monoclinic PrSBr in P2<sub>1</sub>/c
functional: r2SCAN+rVV10
electron effective mass: 1.00 m_0

LiAlS2 in I-42d
functional: DFT (r2SCAN)
directional harmonic mean hole mass ⟨1/m<sub>h</sub>*⟩⁻¹: 0.757 m_0

rhombohedral potassium hexahydroxoplumbate(IV) (K<sub>2</sub>Pb(OH)<sub>6</sub>) in R-3
functional: DFT (r2SCAN)
stiffness matrix element C<sub>11</sub>: 54.5 GPa
stiffness matrix element C<sub>12</sub>: 21.8 GPa
stiffness matrix element C<sub>13</sub>: 32.8 GPa
stiffness matrix element C<sub>33</sub>: 57.1 GPa
stiffness matrix element C<sub>44</sub>: 22.5 GPa
stiffness matrix element C<sub>14</sub>: 8.4 GPa

ZrNiSi2 in Cmcm
functional: DFT (r2SCAN)
nearest-neighbour bond length d(Ni–Si): 2.18 Å
nearest-neighbour bond length d(Zr–Si): 2.81 Å

cubic Co<sub>3</sub>Al in Fm-3m
functional: r2SCAN+rVV10
average DOS within approximately ±0.2 eV of the Fermi level: 0.730 states/eV per atom
average v<sub>F</sub>: 3.627 10⁵ m/s
spin polarization P close to the Fermi level: -58.57 %
largest local spin magnetic moment μ<sub>spin</sub>: 2.076 μ_B

triclinic Te<sub>2</sub>O<sub>3</sub>F<sub>2</sub> in P-1
functional: GW (G0W0 from r2SCAN)
theoretical lowest direct bandgap: 5.54 eV
quasiparticle renormalization factor Z at the VBM: 0.78
Z(CBM): 0.82
theoretical band gap including spin-orbit coupling: 5.27 eV
theoretical direct band gap with SOC: 5.47 eV

cubic Sc<sub>4</sub>P<sub>3</sub>S in Pm-3m, spin-orbit: if heavy
functional: phonons alone in r2SCAN, at 300 K
ρ<sub>ph</sub>(300 K) from r2SCAN with any SOC correction: 15.18 μΩ-cm
electron mean free path λ at 300 K (r2SCAN, with any SOC correction): 15.4 nm

orthorhombic Ba<sub>4</sub>MgSbO<sub>8</sub> in Cmmm
functional: DFT (r2SCAN)
DOS at E<sub>F</sub>: 0.30 per eV per atom